Computed values

LDA predicts that B2 caesium chloride has a computed smallest direct gap of 4.989 eV. Measurements on it find a band gap of 8.1 eV.
PET-OMAD-S (machine-learned potential) predicts that zinc-blende BeS [F-43m] (-3% uniaxial strain along [111]) has a lowest optical phonon at the zone centre (negative if imaginary) of 581.4 cm⁻¹.